## Co4 La1 Th1 (space group Pmmm)
r²SCAN results
cell volume V (6 atoms): 115.2 Å³

## Cd5 O1 Te4 (space group I4̄m2)
SevenNet-l3i5 (machine-learned potential) results
cell volume V (Z = 2): 628.2 Å³

## Ga2 O6 Sr3 (space group I4/mmm)
r2SCAN+U results
cell volume V (22 atoms): 299.0 Å³

## K1 Li1 Te2 Zn1 (space group P3m1)
HSE06 results
cell volume V (Z = 1): 148.5 Å³

## Bi2 Cu1 La1 (space group Cmcm)
r²SCAN results
cell volume V: 468.2 Å³
number of formula units Z: 4

## Cd2 Mo1 O8 W1 (space group P2)
MACE-MPA-0 (machine-learned potential) results
cell volume V (12 atoms): 159.2 Å³

## Al1 As3 In4 N1 Sb1 (space group Cm)
PBEsol results
cell volume V: 492.2 Å³
number of atoms in the cell: 20

## CdSnSb2 (space group I-42d)
PBEsol results
cell volume V (16 atoms): 548.4 Å³
volume per atom: 34.28 Å³

## cyanospinel K₂Hg(CN)₄
PBEsol results
cell volume V (Z = 8): 2086 Å³

## Co3 Pd1 Si4 (space group R3)
SevenNet-0 (machine-learned potential) results
cell volume V (hexagonal axes, Z = 3): 283.2 Å³

## Cr2 N1 (space group I4₁/amd)
r2SCAN+rVV10 results
cell volume V (Z = 4): 111.1 Å³

## Cd1 Mg5 Sn2 Zn4 (space group I4/mmm)
PBEsol results
cell volume V: 464.3 Å³
number of formula units Z: 2